Compound; Symmetry; System; Functional; Remark; Result; observed
tetragonal Bi1 N1 Pr2; P4/nmm, no. 129; -; r²SCAN+SOC; The undoped crystal's own electrons and holes change the coefficient by 10 μV/K or more up to 10²⁰ per cm³ at 300 K, up to 10²¹ at 600 K and up to 10²¹ at 900 K, and the second set's often at heavier doping and lower temperature too. Those values, of which some even have their sign reversed, hang on the overlap, and on giving electrons and holes the same relaxation time. r2SCAN can close a real gap. In the DFT code and without spin-orbit coupling, HSE06 gives these bands no gap; "undoped Seebeck coefficient (a, 300 K) -20 μV/K; undoped Seebeck coefficient (a, 600 K) -45 μV/K; undoped Seebeck coefficient (a, 900 K) -64 μV/K; undoped Seebeck coefficient (c, 300 K) 64 μV/K; undoped Seebeck coefficient (c, 600 K) 89 μV/K; undoped Seebeck coefficient (c, 900 K) 103 μV/K"; -
rhombohedral Ni4 Ti3; R3̄, no. 148; -; r2SCAN; -; density of states within about 0.4 eV of the Fermi level 0.786 states/eV per atom; -
rhombohedral B2 Pt7 Sr3; R3̄m, no. 166; -; r2SCAN; -; bulk modulus 139 GPa; -
MgSiN₂(010) [Pna2₁]/AlInN₂(010) [Pmc2₁] [wurtzite (10-10)] interface; -; -; r²SCAN+rVV10; -; "work of separation 1.78 J/m²; shortest distance across 1.82 Å; interface dipole 0.84 eV"; -
rhombohedral Mo2 Nb1 Ti2; R3̄m, no. 166; -; r2SCAN; -; "field gradient's asymmetry (Mo) 0.00; quadrupole coupling size (Mo) 1.36 MHz; highest NQR line (Mo) 0.409 MHz"; -
Ni3Pb2S2; R-3m; -; r2SCAN; -; "nearest neighbours (Ni–S) 2.17 Å; nearest neighbours (Ni–Pb) 2.79 Å"; -
V2CuAl; P21/m; -; r2SCAN; -; "quadrupole coupling size (Al) 3.82 MHz; highest NQR line (Al) 1.05 MHz"; -
monoclinic In6 Ni1 Rh5; P2/m, no. 10; -; r2SCAN; metallic, and in good metals electrons carry most of the heat; "bulk over shear modulus 2.72; longitudinal sound speed 4.77 km/s; transverse sound speed 2.37 km/s; mean sound speed 2.66 km/s; Debye temperature 312 K; minimum lattice thermal conductivity 0.82 W/(m K)"; -
rhombohedral Al4 Cu1 In1 S8; R3m, no. 160; at 300 K; r2SCAN; -; "lattice thermal conductivity (a) 4.5 W/(m K); lattice thermal conductivity (b) 4.5 W/(m K); lattice thermal conductivity (c) 5.4 W/(m K)"; -
a-Ga₂O₃–GaN interface; -; -; r²SCAN with hybrid band edges; a learned potential made the glass; hole barrier 1.084 eV; the interface of GaN with Ga2O3: valence band offset = 0.9 eV (GaN's edge is the higher, anodic oxidation, P-F plot)
orthorhombic Cl1 Cs2 Hg1; Cmcm, no. 63; -; r²SCAN+rVV10; -; volume 45.0 Å³ per atom; -
tetragonal Co4 Ti5 V1; P4/mmm, no. 123; -; r²SCAN+SOC; -; "orbital moments (spins along c, V) -0.020 μB; orbital moments (spins along a, V) -0.019 μB"; -
orthorhombic Cr1 In1 S4 Zn1(121) slab; Imma, no. 74; terminated by a half layer of S, with a half layer of Cr, a half layer of S and S beneath, from the bulk band edges; HSE06; -; surface electron affinity 4.55 eV; -
C13H11CoNO6; P-1; -; r²SCAN+rVV10; -; site moments (Co) 2.53 μB; -
triclinic C₁₄H₁₂ClIN₂O₃; P1̄, no. 2; -; HSE06; -; "calculated least direct gap 4.07 eV; calculated band gap with spin-orbit coupling 3.98 eV; calculated least direct gap with spin-orbit coupling 4.05 eV"; -
orthorhombic sodium magnesium fluoride (NaMgF₃); Pnma, no. 62; -; r²SCAN shifted to the HSE06 gap; -; "refractive index at long wavelengths 1.36; electronic permittivity 1.84; refractive index at 589 nm 1.36; birefringence at long wavelengths 0.001; birefringence at 589 nm 0.001; Abbe number 120"; refractive index = 1.364 (neighborite, at 589 nm, mean, nearly isotropic), size of the birefringence = 0.003 (neighborite, at 589 nm)